Calculated properties

InAu2Dy2 [P4/mbm, #127] was studied in DFT-r2SCAN, where its unscreened free-electron (Drude) plasma energy equals 4.00 eV, its smallest principal value of unscreened ħω_p equals 3.05 eV, its energy of the lowest plasmon mode equals 11.57 eV, its negative of the ratio of the real to the imaginary part of the permittivity at 633 nm equals 0.63, its solar absorptance of an opaque sample equals 38 % and its visible light transmittance of a 10 nm film equals 36 %.
Ti6CP2 [P-62m, #189] was studied in DFT-r2SCAN, where its ε2^inter(0.5 eV) equals 48, its ε2^inter(0.75 eV) equals 49, its ε2^inter(1 eV) equals 37, its ε2^inter(1.25 eV) equals 41, its ε2^inter(1.5 eV) equals 36 and its ε2^inter(2 eV) equals 30.
Hf2O9P2 [Cmce, #64] was studied in DFT-r2SCAN, where its ρ equals 5.50 g/cm^3 and its E_coh equals 6.58 eV/atom.
Within DFT-r2SCAN, MgLiGe [Pmmn, #59] is found to have a C_abs/V of a small sphere in water (400–700 nm) of 9.5 μm²/μm³ and a C_abs/V of a small sphere in water (700–1350 nm) of 3.0 μm²/μm³.
Ni3FeBa2P8 [P-4m2, #115] was studied in DFT-r2SCAN, where its ρ equals 5.095 g/cm^3, its nearest-neighbor distance averaged over all atoms equals 2.353 Å, its lattice constant a equals 6.566 Å, its unit cell dimension c equals 5.704 Å and its mean bond length between the Fe site and its 4 nearest neighbours equals 2.195 Å.
RhV4 [C2/m, #12] was studied in DFT-r2SCAN, where its formation enthalpy equals -0.25 eV/atom.
Within DFT-r2SCAN, CuZr2Ge2 [C2/m, #12] (remark: metallic, and in good metals electrons carry most of the heat) is found to have a carrier thermal conductivity at room temperature according to the Wiedemann–Franz law of 18 W/(m·K), a K/μ of 1.74, a longitudinal acoustic velocity of 5.74 km/s, a shear sound velocity of 3.27 km/s, a vm of 3.64 km/s, a Debye temperature TD of 419 K and a minimum lattice thermal conductivity of 1.0 W/(m·K).
Within DFT-r2SCAN, LaPtP [I41md] is found to have a DOS within ~0.2 eV of EF of 0.400 states/eV per atom, a directionally averaged bare plasma frequency of 2.452 eV, a free-carrier plasma energy in the ab plane of 2.755 eV, a bare c-axis plasma frequency ωp,c of 1.692 eV, a mean ρ0 × λ over crystal directions of 30.81 10⁻¹⁶ Ω m² and a basal-plane ρλ of 24.76 10⁻¹⁶ Ω m².
Within r2SCAN+U+rVV10, CrMnK2Cl6 [I4/m, #87] is found to have a largest sphere-integrated spin magnetic moment of 4.44 Bohr magnetons.
AlInZnTeSe3 [P1, #1] was studied in r2SCAN+rVV10, where its elastic stiffness C24 equals -4.2 GPa, its elastic stiffness C25 equals 0.3 GPa, its elastic stiffness C26 equals 2.9 GPa, its elastic stiffness C34 equals -4.7 GPa, its elastic stiffness C35 equals -4.3 GPa and its elastic stiffness C36 equals 1.5 GPa.
Within DFT-r2SCAN, AlHg2AgTe4 [I-4, #82] is found to have a shear modulus of 15 GPa and a Young's modulus of 41 GPa.
Ba5Si8O21 [Cc] (wavelength: 193, thickness: 2000, diameter: 80, bias: 5, gap: HSE06, bands: semilocal) was studied in HSE06, with r2SCAN's spin-orbit correction, where its calculated photodiode Eg equals 6.29 eV.